DFT results

Al1 In5 Sb6 (No. 8)
functional: r²SCAN+SOC
unit cell volume (Z = 2): 820.6 Å³

Mn1 O3 Sn1 (No. 161)
functional: PBE
volume of the conventional unit cell (hexagonal axes): 370.5 Å³
number of formula units Z: 6

Ca2 N1 (No. 166)
functional: AM05
volume of the unit cell (hexagonal axes): 210.2 Å³
number of formula units Z: 3

In5 N1 P4 (No. 160)
functional: r2SCAN
conventional cell volume (hexagonal axes): 708.9 Å³
number of formula units Z: 3

HfZrPd (Fmmm)
functional: PBE
conventional cell volume (Z = 8): 483.6 Å³

Bi1 Ca2 Mg1 Sb1 (No. 36)
functional: WC
unit cell volume: 590.6 Å³
number of atoms in the cell: 20
volume per atom: 29.53 Å³

Sr2PtZnN (P21/m)
functional: r2SCAN
unit cell volume: 221.8 Å³
number of formula units Z: 2

IrPt4 (Immm)
functional: SevenNet-l3i5 (machine-learned potential)
unit-cell volume: 154.6 Å³
number of atoms in the cell: 10
volume per atom: 15.46 Å³

Bi1 F6 Na1 (No. 149)
functional: HISS
unit cell volume: 129.5 Å³
number of formula units Z: 1

Cu2CoO4 (P-1)
functional: r²SCANh
cell volume: 72.17 Å³
number of atoms in the cell: 7

BaYb(CN2)Cl2 (Cm)
functional: r2SCAN
cell volume (Z = 2): 298.9 Å³

Mg2Cd4S5Se (Pmm2)
functional: r2SCAN
cell volume: 239.5 Å³
number of formula units Z: 1
volume per atom: 19.96 Å³

As2 Bi1 S4 (No. 1)
functional: r²SCAN+rVV10
unit-cell volume (14 atoms): 345.1 Å³
volume per atom: 24.65 Å³

Cl4 F2 Rb2 Si1 (No. 12)
functional: PET-MAD-S 1.6 (machine-learned potential)
volume of the unit cell (18 atoms): 451.2 Å³
volume per atom: 25.07 Å³

Bi1 Ga4 P1 Sb2 (No. 25)
functional: LDA
unit cell volume: 209.3 Å³
number of atoms in the cell: 8

Ag3 Cu6 Rh1 (No. 6)
functional: PBEsol
unit cell volume: 133.2 Å³
number of formula units Z: 1

Zr2Ge3 (Pmmn)
functional: r2SCAN
cell volume V: 742.0 Å³
number of atoms in the cell: 40

α-PbO2-type SnO2 (Pbcn)
functional: PBE
volume of the conventional unit cell: 148.5 Å³
number of formula units Z: 4
volume per atom: 12.37 Å³

Br6 Cs2 In1 Tl1 (No. 225)
functional: r²SCAN+rVV10
conventional cell volume (40 atoms): 1520 Å³
volume per atom: 38.01 Å³

Ag1 Ca1 (No. 63)
functional: r2SCAN
unit cell volume: 214.4 Å³
number of atoms in the cell: 8

Al4 As3 Bi3 In2 (No. 156)
functional: LDA
conventional cell volume: 343.9 Å³
number of formula units Z: 1

Al1 Ga1 O3 (No. 8)
functional: PET-OMat-S (machine-learned potential)
cell volume V (20 atoms): 206.2 Å³

Ca10As5ClBr4 (R-3m)
functional: PBE
unit-cell volume (hexagonal axes): 1737 Å³
number of formula units Z: 3

Lu2CoTcO6 (P21/m)
functional: r2SCAN
cell volume: 223.6 Å³
number of atoms in the cell: 20

Ba2 O7 Sb2 (No. 74)
functional: r²SCAN+rVV10
unit cell volume: 646.1 Å³
number of atoms in the cell: 44

Mg3 O5 Ti1 (No. 5)
functional: r2SCAN
volume of the unit cell: 1488 Å³
number of atoms in the cell: 144

F6 Li1 Sb1 (No. 148)
functional: HSE06
unit-cell volume (hexagonal axes, Z = 3): 340.1 Å³
volume per atom: 14.17 Å³

Mo2 N4 Ni3 (No. 10)
functional: r2SCAN
cell volume (Z = 8): 696.2 Å³

Dy6Ni2Ga (Immm)
functional: r2SCAN
volume of the unit cell: 869.4 Å³
number of formula units Z: 4

SrCdAg5 (I-4m2)
functional: HSE12s
unit cell volume (Z = 2): 303.7 Å³

Bi1 O2 (No. 15)
functional: optB86b-vdW
cell volume V (24 atoms): 344.2 Å³

Co1 Fe6 Ni1 (No. 65)
functional: PET-OMat-S (machine-learned potential)
unit cell volume: 183.1 Å³
number of formula units Z: 2
volume per atom: 11.44 Å³